{"formula": "C4H11NO2S", "sg": "Pmn2_1, No. 31", "case": "+1.12% [100]/[001] shear strain", "xc": "rVV10", "theoretical energy band gap [eV]": 5.75}
{"formula": "MoRu3", "sg": "Pmmn", "xc": "DFT-r2SCAN", "formation enthalpy [eV per atom]": -0.04}
{"formula": "Ca1 La2 Y2", "sg": "R-3m, No. 166", "xc": "DFT-r2SCAN", "unscreened Drude ħω_p [eV]": 2.37, "minimum Drude plasma frequency over polarization directions [eV]": 2.10, "position of the lowest plasmon resonance [eV]": 10.51, "localised surface plasmon Q factor (−ε1/ε2) for 633 nm light": 0.24, "solar absorptance of an opaque sample [%]": 41, "visible transmittance T_vis at a film thickness of 10 nm [%]": 25}
{"formula": "ordered InAs0.75P0.25", "sg": "P-43m, No. 215", "case": "P vacancy, in the growth regime where the defect forms most readily", "xc": "r2SCAN+rVV10 with HSE06 band edges", "remark": "further charges may be stable", "charge-state +3 formation energy (EF at the VB maximum) [eV]": 1.53, "charge-state +2 formation energy (EF at the VB maximum) [eV]": 1.76, "charge-state +1 formation energy (EF at the VB maximum) [eV]": 1.50, "charge-state -1 formation energy (EF at the VB maximum) [eV]": 2.78, "charge-state -2 formation energy (EF at the VB maximum) [eV]": 4.19}
{"formula": "In1 N1 Zr3", "sg": "Pm-3m, No. 221", "xc": "DFT-PBEsol", "total magnetic moment per atom [Bohr magnetons per atom]": 0.00}
{"formula": "tetragonal InGaAs2 (112) [zincblende (110)]/orthorhombic AlInN2 (100) [wurtzite (11-20)]", "xc": "r2SCAN+rVV10", "interfacial work of separation [J/m^2]": 1.26, "shortest film–substrate distance [angstrom]": 1.93, "interface dipole [eV]": 0.55}
{"formula": "Cl5 F1 Sr1 Zn2", "sg": "Cm, No. 8", "xc": "r2SCAN+D4", "formation enthalpy [eV per atom]": -2.02}
{"formula": "Au3 Pd1(0001)", "sg": "P6_3/mmc, No. 194", "case": "9.4-Å-thick slab", "xc": "MS0", "remark": "doubtful", "DOS within ~0.2 eV of EF [states/eV per atom]": 0.417}
{"formula": "Ga1 Rh1 Sr1", "sg": "P4/nmm, No. 129", "xc": "DFT-r2SCAN", "theoretical energy band gap [eV]": 0.00}
{"formula": "Cu1 Fe1 Na2 O4", "sg": "P2/m, No. 10", "xc": "r2SCAN+U", "formation enthalpy [eV per atom]": -1.44}
{"formula": "Au5 Ca2 Zn4", "sg": "Immm, No. 71", "xc": "DFT-r2SCAN", "400–700 nm absorption cross section per volume of a sphere in water in the small-particle limit [μm²/μm³]": 25, "700–1350 nm absorption cross section per volume of a sphere in water in the small-particle limit [μm²/μm³]": 3.7}
{"formula": "La5 Mg1", "sg": "P4/mmm, No. 123", "xc": "DFT-PBEsol", "V/N [Å^3/atom]": 32.5}
{"formula": "Hf1 Ni1 P1", "sg": "P-6m2, No. 187", "xc": "PBEsol+DMFT", "maximum long-time d-shell magnetic moment in the paramagnetic phase [Bohr magnetons]": 0.034, "maximum short-time (τ = 0) d-shell moment [Bohr magnetons]": 0.984}
{"formula": "Pb3Sn3S4Se2", "sg": "P3m1", "case": "+2% uniaxial strain along [0001]", "xc": "PET-OMat-S (machine-learned potential)", "lowest optical phonon frequency at Γ (imaginary shown as negative) [cm-1]": 23.39}
{"formula": "MgAgAs-type HoAuSn", "xc": "DFT-r2SCAN", "Pugh ratio (K/G)": 1.93, "longitudinal sound velocity vL [km s⁻¹]": 3.81, "shear-wave speed cs [km s⁻¹]": 2.11, "average speed of sound [km s⁻¹]": 2.35, "Debye temperature [K]": 240, "minimum lattice thermal conductivity κ_min [W m⁻¹ K⁻¹]": 0.53}
{"formula": "Au1 V2", "sg": "C2/m, No. 12", "case": "under uniaxial strain of -2.4% in the [001] direction", "xc": "DFT-r2SCAN", "lowest optical phonon frequency at Γ (imaginary shown as negative) [cm-1]": 98.91}
{"formula": "RbLiMoO4", "sg": "Cc", "case": "Ni on Li's site", "xc": "DFT-HSE06", "ε(+2/+1) − Ev [eV]": 0.57, "Ec − ε(+2/+1) [eV]": 5.57, "ε(+1/0) − Ev [eV]": 4.10, "Ec − ε(+1/0) [eV]": 2.03, "ε(0/-1) − Ev [eV]": 5.79, "Ec − ε(0/-1) [eV]": 0.34}
{"formula": "O5 Pb1 Ra4", "sg": "I4, No. 79", "xc": "DFT-r2SCAN", "first-neighbor distance r(Pb–O) [angstrom]": 2.14, "first-neighbor distance r(Ra–O) [angstrom]": 2.76}
{"formula": "Be1 Br1 Cl2 Cs1", "sg": "Cc, No. 9", "case": "under uniaxial strain of +2.4% in the [100] direction", "xc": "HSE06+BSE", "binding energy Eb of the lowest-energy direct exciton [eV]": 0.906, "energy of the first bright exciton [eV]": 5.516, "n at 589 nm including e–h interaction": 1.763}
{"formula": "Ba2 Ir3", "sg": "Cmce, No. 64", "xc": "DFT-r2SCAN", "bulk modulus [GPa]": 78}
{"formula": "I3 Pb1 Rb1", "sg": "I4/mcm, No. 140", "case": "cell parameters taken from CsPbI3", "xc": "DFT-HSE06", "remark": "without LO-TO splitting", "maximum zone-center phonon frequency (no LO-TO splitting) [cm-1]": 109}
{"formula": "K3 N11 P6", "sg": "P4_132, No. 213", "case": "N vacancy, Wyckoff position 12d at (0.12, 0.2, 0.45)", "xc": "r2SCAN with HSE06 band edges", "remark": "further charges may be stable", "number of unpaired spins in charge state +1": 0.00, "number of unpaired spins in charge state 0": 1, "number of unpaired spins in charge state -1": 0.00, "number of unpaired spins in charge state -2": 1, "number of unpaired spins in charge state -3": 0.00}
{"formula": "Ca2PF", "sg": "R-3m", "xc": "DFT-r2SCAN", "density [g/cm^3]": 2.59, "ΔE vs. competing phases [meV/atom]": 214, "energy of cohesion [eV per atom]": 4.32}
{"formula": "Eu1 I8 Pb3", "sg": "R-3m, No. 166", "xc": "r2SCAN+rVV10", "I 5p PDOS per atom integrated over occupied states": 5.3, "occupied I 5p band center relative to the valence band maximum [eV]": -3.71}
{"formula": "Au1 La1 O1", "sg": "P4/nmm, No. 129", "xc": "vdW-DF", "V/N [Å^3/atom]": 22.0}
{"formula": "Ba1 C1 O3", "sg": "Pmmn, No. 59", "case": "interstitial Li", "xc": "r2SCAN with HSE06 band edges", "remark": "further charges may be stable", "zero-phonon transition energy for hole capture by the q = 0 defect [eV]": 4.74, "E_rel (h⁺ capture at q = 0) [eV]": 2.20, "mean phonon energy of the q → q + 1 hole-capture transition with q = 0 [meV]": 95, "HR factor S, lower limit (h⁺ capture, charge state 0)": 23.1, "classical barrier ΔEb for non-radiative hole capture in the 0 charge state [eV]": 0.74, "photoluminescence peak energy for radiative recombination of a valence-band hole with the defect in charge state 0 [eV]": 2.55}
{"formula": "As2 Ba2 O7", "sg": "P-1, No. 2", "xc": "DFT-r2SCAN", "elastic stiffness constant C24 [GPa]": 0.5, "elastic stiffness constant C25 [GPa]": 6.2, "elastic stiffness constant C26 [GPa]": 0.4, "elastic stiffness constant C34 [GPa]": 17.4, "elastic stiffness constant C35 [GPa]": 4.7, "elastic stiffness constant C36 [GPa]": -2.1}
{"formula": "Be1 K2 Se4 Sn1", "sg": "I-4, No. 82", "xc": "r2SCAN+rVV10", "first-neighbor distance r(Be–Se) [angstrom]": 2.25, "first-neighbor distance r(Sn–Se) [angstrom]": 2.55, "first-neighbor distance r(K–Se) [angstrom]": 3.24}
{"formula": "Cl8 Pb2 Tl1 Y1", "sg": "P2/m, No. 10", "xc": "r2SCAN+rVV10", "density-of-states mass of conduction electrons [m_e]": 1.3, "NC (300 K) [cm^-3]": 3.6e+19, "energy difference between the first and second conduction bands [eV]": 0.39, "mh [m_e]": 1.4, "m*_DOS,h [m_e]": 2.7, "Nv at 300 K [cm^-3]": 1.1e+20}
{"formula": "Ag2 Ge1 Hg1 S2 Te2", "sg": "C2, No. 5", "xc": "r2SCAN+rVV10 and r2SCAN", "average electronic contribution to the dielectric constant": 10.48}
{"formula": "Co1 Ga1 Ru1 Ti1", "sg": "F-43m, No. 216", "xc": "DFT-r2SCAN", "average Bader charge of Ti [e]": 1.43, "average Bader charge of Co [e]": -0.54, "average Bader charge of Ru [e]": -1.10, "average Bader charge of Ga [e]": 0.21}
{"formula": "amorphous Ge37Te30S19Se14", "xc": "r2SCAN+rVV10", "remark": "a learned potential made the glass", "density [g/cm^3]": 4.48}